Computed values

We ran MACE-MPA-0 (machine-learned potential) on M-YTaO4 (space group C2/c, No. 15) and found that its unit-cell volume is 303.9 Å³ and its number of formula units Z is 4.

We ran DFT-PBE on NbNiSi (space group P4222, No. 93) and found that its cell volume V (Z = 4) is 187.1 Å³.

We ran MACE-MPA-0 (machine-learned potential) on rock-salt GaTe (space group Fm-3m) and found that its conventional cell volume is 207.6 Å³ and its number of atoms in the cell is 8.

We ran DFT-HSE06 on MgHgZn2TeSe3 (space group Cm, No. 8) and found that its unit cell volume (16 atoms) is 430.1 Å³.

We ran DFT (LDA) on Co4Al3Ga (space group Im-3m, No. 229) and found that its cell volume is 175.9 Å³ and its number of formula units Z is 2.

When Ir4Si3As (space group Cmc21) is calculated with DFT-r2SCAN, the volume of the unit cell (Z = 4) is 469.4 Å³.

We ran r2SCAN+D4 on PSCl (space group Cm, No. 8) and found that its unit-cell volume (12 atoms) is 339.7 Å³ and its volume per atom is 28.31 Å³.

When PtNi2Ga (space group I-4m2, No. 119) is calculated with MS-PBEl, the volume of the conventional unit cell (Z = 2) is 98.97 Å³ and the volume per atom is 12.37 Å³.

We ran DFT-r2SCAN on Dy2Hf2O7 (space group Fd-3m, No. 227) and found that its conventional cell volume (88 atoms) is 1139 Å³.

We ran PET-MAD-S 1.6 (machine-learned potential) on CaLa2Zn3 (space group P4/mmm, No. 123) and found that its conventional cell volume is 154.6 Å³ and its number of atoms in the cell is 6.

We ran DFT-PBEsol on La3YAl8 (space group P3m1) and found that its unit-cell volume (12 atoms) is 257.0 Å³.

We ran r2SCAN+U on Ra3Fe4O9 (space group Im-3) and found that its unit cell volume is 2403 Å³ and its number of atoms in the cell is 128.